First-principles data

When Y2ScCu3 (space group P4/mmm) is calculated with r2SCAN, the shortest Sc–Cu bond length is 2.80 Å and the shortest Y–Cu bond length is 2.98 Å.
When Ca4AgAuN (space group Cmcm, #63) is calculated with r2SCAN, the shortest Ca–N bond length is 2.38 Å, the shortest Ca–Ag bond length is 3.01 Å and the shortest Ca–Au bond length is 3.03 Å.
When C8H20BNaO4 (space group P21212, #18) is calculated with r2SCAN+rVV10, the shortest H–C bond length is 1.09 Å, the shortest C–O bond length is 1.41 Å, the shortest B–O bond length is 1.47 Å and the shortest Na–O bond length is 2.25 Å.
When Tl2Mg(CO3)2 (space group R-3, #148) is calculated with r2SCAN+rVV10, the shortest C–O bond length is 1.29 Å, the shortest Mg–O bond length is 2.06 Å and the shortest Tl–O bond length is 2.54 Å.
We ran r2SCAN on zircon-type terbium(III) arsenate and found that its shortest As–O bond length is 1.69 Å and its shortest Tb–O bond length is 2.31 Å.
We ran r2SCAN on Mg6Cu6Zn (space group P6/mmm) and found that its shortest Cu–Cu distance is 2.56 Å, its shortest Mg–Cu bond length is 2.66 Å and its shortest Mg–Zn bond length is 2.94 Å.
We ran r2SCAN on CsBa2IO6 (space group R-3) and found that its shortest I–O bond length is 1.89 Å, its shortest Ba–O bond length is 2.66 Å and its shortest Cs–O bond length is 2.89 Å.
When TlAcGeS4 (space group P21/m, #11) is calculated with r2SCAN+rVV10, the shortest Ge–S bond length is 2.18 Å, the shortest Ac–S bond length is 2.99 Å and the shortest Tl–S bond length is 3.24 Å.
When SrMg2Sb2 (space group P-3m1) is calculated with r2SCAN+rVV10, the shortest Mg–Sb bond length is 2.86 Å and the shortest Sr–Sb bond length is 3.38 Å.
We ran r2SCAN on BaSrBiO4 (space group I4mm, #107) and found that its shortest Bi–O bond length is 2.16 Å, its shortest Sr–O bond length is 2.41 Å and its shortest Ba–O bond length is 2.44 Å.
We ran r2SCAN on Mg2Zn3Ga2 (space group C2/m, #12) and found that its shortest Zn–Ga bond length is 2.51 Å and its shortest Mg–Ga bond length is 2.69 Å.
We ran r2SCAN on Ba2RhIrZn6 (space group R-3m, #166) and found that its shortest Ir–Zn bond length is 2.45 Å, its shortest Rh–Zn bond length is 2.45 Å and its shortest Ba–Zn bond length is 3.41 Å.
When Sc2Rh5B2Sb (space group P4/mbm, #127) is calculated with r2SCAN, the shortest Rh–B bond length is 2.22 Å, the shortest Sc–B bond length is 2.68 Å and the shortest Rh–Sb bond length is 2.70 Å.
When cadmium selenite (space group Pnma, #62) is calculated with r2SCAN, the shortest Se–O bond length is 1.71 Å and the shortest Cd–O bond length is 2.28 Å.
We ran r2SCAN+U on Rb2Cu(H2P2O7)2·2H2O (space group P-1, #2) and found that its shortest H–O bond length is 0.97 Å, its shortest P–O bond length is 1.50 Å, its shortest Cu–O bond length is 1.97 Å and its shortest Rb–O bond length is 2.94 Å.
When C21H14O2Se (space group P1, #1) is calculated with r2SCAN+rVV10, the shortest C–H bond length is 1.08 Å, the shortest C–O bond length is 1.21 Å, the shortest C–C distance is 1.36 Å and the shortest C–Se bond length is 1.92 Å.
When Cu2SbSe3 (space group C2/m, #12) is calculated with r2SCAN+rVV10, the shortest Cu–Se bond length is 2.38 Å and the shortest Sb–Se bond length is 2.69 Å.
When PbGe3Br8 (space group R-3m) is calculated with r2SCAN+rVV10, the shortest Ge–Br bond length is 2.82 Å and the shortest Pb–Br bond length is 3.00 Å.
We ran r2SCAN on NiPdAs (space group P4/nmm, #129) and found that its shortest Ni–As bond length is 2.37 Å and its shortest Pd–As bond length is 2.45 Å.
When Ag2AuSiSe4 (space group I-42m, #121) is calculated with r2SCAN+rVV10, the shortest Si–Se bond length is 2.28 Å, the shortest Au–Se bond length is 2.59 Å and the shortest Ag–Se bond length is 2.60 Å.
We ran r2SCAN on Zr3Sb (space group I-4, #82) and found that its shortest Zr–Sb bond length is 2.90 Å.
We ran r2SCAN on AgPdRhO4 (space group Imma, #74) and found that its shortest Pd–O bond length is 2.03 Å, its shortest Rh–O bond length is 2.04 Å and its shortest Ag–O bond length is 2.22 Å.
We ran r2SCAN on Y2Co (space group C2/m, #12) and found that its shortest Y–Co bond length is 2.81 Å.
We ran r2SCAN on La4Pd12Ge (space group Im-3m, #229) and found that its shortest Pd–Ge bond length is 2.49 Å, its shortest Pd–Pd distance is 2.81 Å and its shortest La–Pd bond length is 3.04 Å.